CoPa2S6 in P21/c, no. 14 by r2SCAN => mean spins with what they induce (Co) 1 μB
NiNb2S4Se2 in C2/m, no. 12, freestanding sheet, thickness of 2 layers by rVV10 => cleavage energy 0.46 J/m2